| Crystal | Functional | Harmonic heat capacity per volume at 298 K by r2SCAN [MJ/(m³·K)] |
|---|---|---|
| 1T-Li2MnO2 | derived from harmonic phonons (r2SCAN, with PBE+U's Born charges) | 3.44 |